DFT results

Q: What does DFT-PBEsol give for CuIrPtRu in P4mm?
A: The density of states within about 0.2 eV of the Fermi energy is 0.699 states/eV per atom, the G_Hill is 148.5 GPa, the VRH Young's modulus is 378.5 GPa, the C11 is 555.6 GPa, the C12 is 127.3 GPa and the C13 is 202.1 GPa.

Task: estimate the r2SCAN+rVV10 fit to orders result for Br2Ni2Se in P-3m1 (transition: Néel).
Answer: Curie-Weiss temperature from energy mapping -1026 K, width of the magnon spectrum from mapping the energies of magnetic orders onto a spin model 216 meV and spin-wave velocity (total-energy mapping) 88.9 km/s

Q: What does r2SCAN+rVV10 give for Cs2GeHgO4 in C2?
A: The magnetic moment is 0.00 μ_B/atom.

Task: estimate the r2SCAN+D4 result for C3Cl4Se2 in P21/m.
Answer: volumetric mass density 2.87 g/cm³ and energy relative to the most stable decomposition products 258 meV per atom

Task: estimate the DFT-r2SCAN result for PbBiO2I in I4mm.
Answer: ε_inf 6.47, lowest optical phonon frequency at Γ 54 1/cm, ω_max(Γ) with LO–TO splitting 480 1/cm and average polar-mode frequency ⟨ω⟩ 69 1/cm

Task: estimate the DFT-PBE result for B4Ir9Sc3 in R-3m.
Answer: largest atom-resolved magnetic moment 0.36 μ_B, net magnetization 0.04 T, absolute DOS spin polarization at E_F 31 % and lowest energy among non-FM spin configurations, referenced to FM 2 meV per magnetic atom

Q: What does MACE-MPA-0 (machine-learned potential) give for antiperovskite lithium oxide bromide?
A: The enthalpy of formation is -1.78 eV per atom.

Task: estimate the optB86b-vdW result for lutetium oxide chloride in R-3m.
Answer: magnetic moment 0.00 μ_B/atom

Task: estimate the DFT-r2SCAN result for AuBiLi2 in F-43m.
Answer: volumetric mass density 9.10 g/cm³, cohesive energy per atom 2.68 eV per atom and Fermi-level density of states 0.10 per eV per atom

Task: estimate the DFT-HSE06 result for BiCdSe2I in C2/m.
Answer: calculated VBM–CBM gap 2.00 eV

Q: What does DFT-r2SCAN give for HfNiH in Cmcm?
A: The volumetric mass density is 11.95 g/cm³, the energy relative to the most stable decomposition products is 82 meV per atom, the cohesive energy per atom is 4.88 eV per atom and the Fermi-level density of states is 0.41 per eV per atom.

Task: estimate the DFT-HSE06 result for rubidium niobate in C2/m.
Answer: calculated direct gap E_g^dir 4.51 eV